DFT results

With DFT-r2SCAN, we obtain for As₂BaO₆ (P-31m) a nearest neighbours (As–O) of 1.84 Å and a nearest neighbours (Ba–O) of 2.68 Å.
Calculations on OsSiTi (Ima2) with DFT-r2SCAN yield a nearest neighbours (Os–Si) of 2.41 Å and a nearest neighbours (Ti–Si) of 2.61 Å.
Calculations on Dy₃Li₄S₈Sm (R-3m) with DFT-r2SCAN yield a nearest neighbours (Li–S) of 2.71 Å, a nearest neighbours (Dy–S) of 2.73 Å and a nearest neighbours (Sm–S) of 2.78 Å.
With DFT-r2SCAN, we obtain for La₂Rh₂Y₃ (C2/m) a nearest neighbours (Y–Rh) of 2.81 Å and a nearest neighbours (La–Rh) of 2.82 Å.
With DFT-r2SCAN, we obtain for YAgW2O8 (P1) a nearest neighbours (W–O) of 1.77 Å, a nearest neighbours (Ag–O) of 2.19 Å and a nearest neighbours (Y–O) of 2.25 Å.
Calculations on Ru₃Ti₄V (Pmmm) with DFT-r2SCAN yield a nearest neighbours (Ti–Ru) of 2.63 Å and a nearest neighbours (Ti–V) of 2.67 Å.
With DFT-r2SCAN, we obtain for F₆K₂Ti (P6₃mc) a nearest neighbours (Ti–F) of 1.87 Å and a nearest neighbours (K–F) of 2.77 Å.
With DFT-r2SCAN, we obtain for F₄MoO₂Rb₂ (Ama2) a nearest neighbours (Mo–O) of 1.72 Å, a nearest neighbours (Mo–F) of 1.90 Å and a nearest neighbours (Rb–F) of 2.80 Å.
Calculations on AlHf₄Zn (C2/m) with DFT-r2SCAN yield a nearest neighbours (Hf–Zn) of 2.88 Å and a nearest neighbours (Hf–Al) of 2.93 Å.
With DFT-r2SCAN, we obtain for Rh5GaAl2 (Pbam) a nearest neighbours (Rh–Ga) of 2.45 Å and a nearest neighbours (Rh–Al) of 2.52 Å.
With DFT-r2SCAN, we obtain for CSc₆Se₂ (P2₁/c) a nearest neighbours (Sc–C) of 2.27 Å and a nearest neighbours (Sc–Se) of 2.70 Å.
With r2SCAN+rVV10, we obtain for ordered AgSn₀.₅Ge₀.₅Se₂ (Pmn2₁) a nearest neighbours (Ge–Se) of 2.35 Å, a nearest neighbours (Ag–Se) of 2.64 Å and a nearest neighbours (Sn–Se) of 2.72 Å.
With DFT-r2SCAN, we obtain for Ag₂Se₄TbY (Cmm2) a nearest neighbours (Ag–Se) of 2.71 Å, a nearest neighbours (Tb–Se) of 2.86 Å and a nearest neighbours (Y–Se) of 2.86 Å.
With DFT-r2SCAN, we obtain for Y3PbC (Pm-3m) a nearest neighbours (Y–C) of 2.45 Å and a nearest neighbours (Y–Pb) of 3.47 Å.
With r2SCAN+rVV10, we obtain for CdBrCl2 (P-1) a nearest neighbours (Br–Br) of 2.29 Å and a nearest neighbours (Cd–Cl) of 2.62 Å.
With DFT-r2SCAN, we obtain for CuGa₂MnPd₄ (P4/mmm) a nearest neighbours (Pd–Cu) of 2.64 Å, a nearest neighbours (Pd–Ga) of 2.64 Å and a nearest neighbours (Mn–Pd) of 2.65 Å.
With DFT-r2SCAN, we obtain for Tb₃Zn₁₁ (Immm) a nearest neighbours (Zn–Zn) of 2.45 Å and a nearest neighbours (Tb–Zn) of 3.01 Å.
With DFT-r2SCAN, we obtain for K₅O₁₀V₃ (P4₁2₁2) a nearest neighbours (V–O) of 1.65 Å and a nearest neighbours (K–O) of 2.63 Å.
With DFT-r2SCAN, we obtain for ordered Sc₃SiTe₁.₅Se₀.₅ (C2/m) a nearest neighbours (Sc–Si) of 2.63 Å, a nearest neighbours (Sc–Se) of 2.77 Å and a nearest neighbours (Sc–Te) of 2.94 Å.
With r2SCAN+U, we obtain for CoPtF6 (P-31c) a nearest neighbours (Pt–F) of 1.95 Å and a nearest neighbours (Co–F) of 2.03 Å.
With r2SCAN+U, we obtain for Ag₂BiCuF₈ (P-1) a nearest neighbours (Cu–F) of 1.88 Å, a nearest neighbours (Ag–F) of 2.21 Å and a nearest neighbours (Bi–F) of 2.30 Å.
With DFT-r2SCAN, we obtain for Sr2Au5Zn5 (Pmmm) a nearest neighbours (Au–Zn) of 2.66 Å, a nearest neighbours (Au–Au) of 2.83 Å and a nearest neighbours (Sr–Au) of 3.13 Å.
Calculations on Al₂CuZn₆ (C2/m) with DFT-r2SCAN yield a nearest neighbours (Cu–Zn) of 2.52 Å, a nearest neighbours (Zn–Zn) of 2.53 Å and a nearest neighbours (Cu–Al) of 2.55 Å.
With DFT-r2SCAN, we obtain for HO₅PbVZn (Pnma) a nearest neighbours (O–H) of 0.98 Å, a nearest neighbours (V–O) of 1.67 Å, a nearest neighbours (Zn–O) of 1.98 Å and a nearest neighbours (Pb–O) of 2.43 Å.
With r2SCAN+rVV10, we obtain for Am2OI3 (C2/m) a nearest neighbours (Am–O) of 2.31 Å and a nearest neighbours (Am–I) of 3.17 Å.
With r2SCAN+U+rVV10, we obtain for Cl₆Co₂Hg (C2/c) a nearest neighbours (Co–Cl) of 2.26 Å and a nearest neighbours (Hg–Cl) of 2.51 Å.
Calculations on FeMgO₆Si₂ (C2/c) with r2SCAN+U yield a nearest neighbours (Si–O) of 1.59 Å, a nearest neighbours (Mg–O) of 2.02 Å and a nearest neighbours (Fe–O) of 2.06 Å.
Calculations on CoO₆SbSr₂ (P2₁/c) with r2SCAN+U yield a nearest neighbours (Co–O) of 1.90 Å, a nearest neighbours (Sb–O) of 1.97 Å and a nearest neighbours (Sr–O) of 2.57 Å.
With r2SCAN+U, we obtain for Cl₄Cs₂F₂U (P-1) a nearest neighbours (U–F) of 2.09 Å, a nearest neighbours (U–Cl) of 2.69 Å and a nearest neighbours (Cs–F) of 3.11 Å.
Calculations on gibbsite (AlH₃O₃) with r2SCAN+rVV10 yield a nearest neighbours (O–H) of 0.97 Å and a nearest neighbours (Al–O) of 1.82 Å.
Calculations on RuO2F (Pnna) with DFT-r2SCAN yield a nearest neighbours (Ru–O) of 1.85 Å and a nearest neighbours (Ru–F) of 2.04 Å.
Calculations on B₈GdY (Cmmm) with DFT-r2SCAN yield a nearest neighbours (B–B) of 1.64 Å, a nearest neighbours (Y–B) of 2.73 Å and a nearest neighbours (Gd–B) of 2.74 Å.